Calculated properties

Crystal; Space group; Method; Remark; Result
AsF3O; P1; DFT (r2SCAN); signs depend on the cell's orientation; "nonlinear optical coefficient d11 2.88 pm/V; nonlinear optical coefficient d16 -0.57 pm/V; nonlinear optical coefficient d13 -0.48 pm/V; nonlinear optical coefficient d22 -0.38 pm/V; nonlinear optical coefficient d31 0.25 pm/V; nonlinear optical coefficient d33 0.19 pm/V"
LiNbO3-type LiO3Ta; -; DFT (r2SCAN); signs depend on the cell's orientation; "nonlinear optical coefficient d33 -14.0 pm/V; nonlinear optical coefficient d31 -2.47 pm/V; nonlinear optical coefficient d22 0.45 pm/V"
Ba3O7Ti2; Fmm2; DFT (r2SCAN); signs depend on the cell's orientation; "nonlinear optical coefficient d33 10.9 pm/V; nonlinear optical coefficient d32 5.06 pm/V; nonlinear optical coefficient d31 2.02 pm/V"
chalcopyrite Ga0.5Al0.5As; I-42d; DFT (r2SCAN); signs depend on the cell's orientation; nonlinear optical coefficient d14 54.0 pm/V
ordered Mg0.5Zn0.5O; P3m1; DFT (r2SCAN); signs depend on the cell's orientation; "nonlinear optical coefficient d33 6.90 pm/V; nonlinear optical coefficient d31 -2.50 pm/V; nonlinear optical coefficient d22 1.64 pm/V"
Bi2O6PdZn; R3; DFT (r2SCAN); signs depend on the cell's orientation; "nonlinear optical coefficient d22 42.9 pm/V; nonlinear optical coefficient d33 -29.7 pm/V; nonlinear optical coefficient d11 8.71 pm/V; nonlinear optical coefficient d31 -2.10 pm/V"
ordered Cd0.25Zn0.75S; P-43m; DFT (r2SCAN); signs depend on the cell's orientation; nonlinear optical coefficient d14 11.2 pm/V
Bi4O12Ti3; Pc; DFT (r2SCAN); signs depend on the cell's orientation; "nonlinear optical coefficient d33 15.7 pm/V; nonlinear optical coefficient d31 3.03 pm/V; nonlinear optical coefficient d13 -1.26 pm/V; nonlinear optical coefficient d11 -1.26 pm/V; nonlinear optical coefficient d12 0.85 pm/V; nonlinear optical coefficient d32 0.20 pm/V"
Ba3GeO4; Pmn21; DFT (r2SCAN); signs depend on the cell's orientation; "nonlinear optical coefficient d31 2.27 pm/V; nonlinear optical coefficient d32 0.90 pm/V; nonlinear optical coefficient d33 0.33 pm/V"
OS3Zn4; P-43m; DFT (r2SCAN); signs depend on the cell's orientation; nonlinear optical coefficient d14 0.93 pm/V
ordered Hf0.5Zr0.5O2; I41md; DFT (r2SCAN); signs depend on the cell's orientation; "nonlinear optical coefficient d33 0.06 pm/V; nonlinear optical coefficient d31 0.04 pm/V"
defect chalcopyrite Ga2S4Zn; -; DFT (r2SCAN); signs depend on the cell's orientation; "nonlinear optical coefficient d14 16.0 pm/V; nonlinear optical coefficient d31 -0.57 pm/V"